La2Sn2O7 pyrochlore, O 1s level, reference: IrO2, in space group 136 by DFT (r2SCAN) => binding energy with respect to the top of the valence band 527.79 eV, ΔBE -2.21 eV, initial-state component of the XPS chemical shift -3.68 eV, relaxation contribution to the binding energy shift 1.47 eV
Sr3P6O6N8 [P-3, trigonal], Sr 3d level, reference: strontium, in space group 225 by DFT (r2SCAN) => binding energy with respect to the top of the valence band 132.80 eV, ΔBE -1.40 eV, initial-state component of the XPS chemical shift -3.42 eV, relaxation contribution to the binding energy shift 2.02 eV